With DFT-r2SCAN, we obtain for hexagonal Zn<sub>3</sub>Pt<sub>2</sub>Mg (P6/mmm) a hyperbolic bandwidth of 0.00 eV and a ⟨ε<sub>2</sub>^inter⟩ (800–2500 nm) of 28. With DFT-r2SCAN, we obtain for CaMg5Ag2 (Immm) a hyperbolic bandwidth of 0.00 eV and a ⟨ε<sub>2</sub>^inter⟩ (800–2500 nm) of 39. With DFT-r2SCAN, we obtain for tetragonal Ti<sub>2</sub>Zr<sub>3</sub>Mg (P4/mmm) a hyperbolic bandwidth of 0.00 eV and a ⟨ε<sub>2</sub>^inter⟩ (800–2500 nm) of 45. With DFT-r2SCAN, we obtain for SrCa5Zn6 (Cmmm) a hyperbolic bandwidth of 0.00 eV and a ⟨ε<sub>2</sub>^inter⟩ (800–2500 nm) of 15. With DFT-r2SCAN, we obtain for rhombohedral GaMg<sub>3</sub>Ca<sub>2</sub> (R-3m) a hyperbolic bandwidth of 0.00 eV and a ⟨ε<sub>2</sub>^inter⟩ (800–2500 nm) of 37. With DFT-r2SCAN, we obtain for La2NiIn (P4/mmm) a hyperbolic bandwidth of 0.00 eV and a ⟨ε<sub>2</sub>^inter⟩ (800–2500 nm) of 32. Calculations on orthorhombic Zn<sub>8</sub>Ni<sub>3</sub>Sc<sub>3</sub> (Immm) with DFT-r2SCAN yield a hyperbolic bandwidth of 0.00 eV and a ⟨ε<sub>2</sub>^inter⟩ (800–2500 nm) of 51. With DFT-r2SCAN, we obtain for tetragonal InNi<sub>6</sub>Mn (P4/mmm) a hyperbolic bandwidth of 0.00 eV and a ⟨ε<sub>2</sub>^inter⟩ (800–2500 nm) of 35. With DFT-r2SCAN, we obtain for tetragonal PdIrTi<sub>2</sub> (P4/mmm) a hyperbolic bandwidth of 0.00 eV and a ⟨ε<sub>2</sub>^inter⟩ (800–2500 nm) of 36. Calculations on orthorhombic Ni<sub>4</sub>Ca<sub>3</sub>As<sub>4</sub> (Immm) with DFT-r2SCAN yield a hyperbolic bandwidth of 0.00 eV and a ⟨ε<sub>2</sub>^inter⟩ (800–2500 nm) of 20. With DFT-r2SCAN, we obtain for orthorhombic Ga<sub>4</sub>Mg (Imma) a hyperbolic bandwidth of 0.00 eV and a ⟨ε<sub>2</sub>^inter⟩ (800–2500 nm) of 84. Calculations on orthorhombic Bi<sub>5</sub>InLa<sub>2</sub> (Cmmm) with r²SCAN+rVV10 yield a hyperbolic bandwidth of 0.00 eV and a ⟨ε<sub>2</sub>^inter⟩ (800–2500 nm) of 57. Calculations on orthorhombic RhNb<sub>5</sub> (Cmmm) with DFT-r2SCAN yield a hyperbolic bandwidth of 0.00 eV and a ⟨ε<sub>2</sub>^inter⟩ (800–2500 nm) of 65. Calculations on tetragonal Ga<sub>2</sub>PdBaGe (I4mm) with DFT-r2SCAN yield a hyperbolic bandwidth of 0.00 eV and a ⟨ε<sub>2</sub>^inter⟩ (800–2500 nm) of 20. Calculations on rhombohedral AgCuPd<sub>2</sub>Mg<sub>4</sub> (R-3m) with DFT-r2SCAN yield a hyperbolic bandwidth of 0.00 eV and a ⟨ε<sub>2</sub>^inter⟩ (800–2500 nm) of 15. Calculations on monoclinic Zn<sub>2</sub>Au<sub>4</sub>Ca<sub>3</sub> (C2/m) with DFT-r2SCAN yield a hyperbolic bandwidth of 0.00 eV and a ⟨ε<sub>2</sub>^inter⟩ (800–2500 nm) of 29. With DFT-r2SCAN, we obtain for orthorhombic Rh<sub>2</sub>YLa (Amm2) a hyperbolic bandwidth of 0.00 eV and a ⟨ε<sub>2</sub>^inter⟩ (800–2500 nm) of 41. Calculations on tetragonal Pd<sub>4</sub>Sr<sub>2</sub>GeAs<sub>3</sub> (P-4m2) with DFT-r2SCAN yield a hyperbolic bandwidth of 0.00 eV and a ⟨ε<sub>2</sub>^inter⟩ (800–2500 nm) of 32. Calculations on monoclinic BiAu<sub>8</sub>Sr<sub>2</sub> (C2/m) with DFT-r2SCAN yield a hyperbolic bandwidth of 0.00 eV and a ⟨ε<sub>2</sub>^inter⟩ (800–2500 nm) of 45. Calculations on tetragonal Zn<sub>4</sub>IrNi<sub>5</sub> (P4/mmm) with DFT-r2SCAN yield a hyperbolic bandwidth of 0.00 eV and a ⟨ε<sub>2</sub>^inter⟩ (800–2500 nm) of 45. Calculations on hexagonal NbHfCAs (P-6m2) with DFT-r2SCAN yield a hyperbolic bandwidth of 0.00 eV and a ⟨ε<sub>2</sub>^inter⟩ (800–2500 nm) of 39. Calculations on tetragonal Zn<sub>7</sub>AuLa<sub>2</sub> (P-4m2) with DFT-r2SCAN yield a hyperbolic bandwidth of 0.00 eV and a ⟨ε<sub>2</sub>^inter⟩ (800–2500 nm) of 39. With DFT-r2SCAN, we obtain for hexagonal Zr<sub>5</sub>Sb<sub>3</sub>As (P6<sub>3</sub>/mcm) a hyperbolic bandwidth of 0.00 eV and a ⟨ε<sub>2</sub>^inter⟩ (800–2500 nm) of 41. With DFT-r2SCAN, we obtain for YPtGa6 (P4/mmm) a hyperbolic bandwidth of 0.00 eV and a ⟨ε<sub>2</sub>^inter⟩ (800–2500 nm) of 41. With DFT-r2SCAN, we obtain for trigonal AuNiSb<sub>2</sub> (P-3m1) a hyperbolic bandwidth of 0.00 eV and a ⟨ε<sub>2</sub>^inter⟩ (800–2500 nm) of 45. With r²SCAN+rVV10, we obtain for monoclinic KHPo (Pm) a hyperbolic bandwidth of 2.38 eV and a ⟨ε<sub>2</sub>^inter⟩ (800–2500 nm) of 0.08. Calculations on tetragonal Sn<sub>4</sub>Cu<sub>3</sub>IrSr<sub>2</sub> (P-4m2) with DFT-r2SCAN yield a hyperbolic bandwidth of 0.00 eV and a ⟨ε<sub>2</sub>^inter⟩ (800–2500 nm) of 37. With DFT-r2SCAN, we obtain for monoclinic Al<sub>3</sub>Mg<sub>3</sub>Sc<sub>2</sub> (Pm) a hyperbolic bandwidth of 0.00 eV and a ⟨ε<sub>2</sub>^inter⟩ (800–2500 nm) of 35. Calculations on tetragonal In<sub>5</sub>PdBa (P4/mmm) with DFT-r2SCAN yield a hyperbolic bandwidth of 0.00 eV and a ⟨ε<sub>2</sub>^inter⟩ (800–2500 nm) of 48. With DFT-r2SCAN, we obtain for Hf2Ni9As (P4/mmm) a hyperbolic bandwidth of 0.00 eV and a ⟨ε<sub>2</sub>^inter⟩ (800–2500 nm) of 38. Calculations on monoclinic SnPt<sub>2</sub>Pd<sub>4</sub> (C2/m) with DFT-r2SCAN yield a hyperbolic bandwidth of 0.00 eV and a ⟨ε<sub>2</sub>^inter⟩ (800–2500 nm) of 68. Calculations on SrLaPt2Ga2 (P-3m1) with DFT-r2SCAN yield a hyperbolic bandwidth of 0.00 eV and a ⟨ε<sub>2</sub>^inter⟩ (800–2500 nm) of 35.